HgZn2S3 (Fdd2, no. 43), Li-on-Hg substitution, growth conditions giving the lowest defect formation energy | r2SCAN with HSE06 band edges (remark: further charges may be stable) | formation energy with Fermi level at valence band top (charge +1): 0.82 eV | formation energy with Fermi level at valence band top (charge -1): 1.10 eV
Cd4SSeTe2 (I-42m, no. 121) | HSE06 hybrid DFT | calculated smallest direct gap: 1.442 eV | median energy of the optical transitions: 5.501 eV
Ba3AmTa2O9 (P-3m1, no. 164) | r2SCAN meta-GGA | plasma frequency: 0.85 eV | rms Fermi velocity: 1.54 ×10⁵ m/s | resistivity times mean free path: 157 ×10⁻¹⁶ Ω m² | lowest plasma frequency: 0.85 eV | highest plasma frequency: 0.86 eV | resistivity times mean free path along best axis: 152 ×10⁻¹⁶ Ω m²
Cs2Mg2BiSb (P4mm) | r2SCAN + SOC | r2SCAN gap with the coupling: 0.66 eV
FeWO4Cl (P4/nmm, no. 129) | r2SCAN+U+rVV10 | energy above hull: 53 meV/atom | density: 4.92 g/cm³
Ba2Ag2O3 (C2/m, no. 12) | r2SCAN+D4 (remark: doubtful) | hole mass (harmonic mean over directions): 1.855 m_e
SeS2 (C2, no. 5) | r2SCAN+rVV10 | hole mass (at 16° from the normal to the ab plane): 0.43 m_e | hole mass (along b): 0.61 m_e | hole mass (at 16° from a): 1.5 m_e
Ho/ZnTe (001) | r2SCAN meta-GGA | interface energy: -1.76 J/m²
InBr2 (Pnna, no. 52) | r2SCAN+rVV10 | mean electron effective mass: 0.71 electron masses
BaPtSb (I41md) | r2SCAN+rVV10 | elastic constant (C11): 99.3 GPa | elastic constant (C12): 44.3 GPa | elastic constant (C13): 58.2 GPa | elastic constant (C33): 137 GPa | elastic constant (C44): 28.3 GPa | elastic constant (C66): 32.6 GPa
YBi2ScO6 (R3, no. 146) | r2SCAN meta-GGA | spontaneous polarisation: 111 μC/cm² | switching barrier upper bound: 185 meV/atom | polar well depth upper bound: 17.9 meV/atom | ideal switching field upper bound: 62.2 MV/cm | non-polar reference's energy above the crystal: 17.9 meV/atom
Ba5Bi2OS (P4/mmm) | r2SCAN+rVV10 | formation energy: -1.8 eV per atom
SrMgGa4 (P6/mmm, no. 191) | r2SCAN+SOC | volume: 21 Å³ per atom
Zn0.5625Cd0.4375Te/Zn0.4375Cd0.5625Se0.1875Te0.8125 on Zn0.5625Cd0.4375Te(001) | HSE06 + SOC | electron barrier from the first layer into the second: -0.301 eV | hole barrier from the first layer into the second: 0.098 eV | calculated first layer's gap: 1.588 eV | calculated second layer's gap: 1.385 eV
K2Mn(SeO4)2·2H2O (P-1) | r2SCAN+U | mean spins with what they induce (Mn): 5 μB
Zn4Se3S (R3m, no. 160) | HSE06 hybrid DFT | calculated band gap: 2.5 eV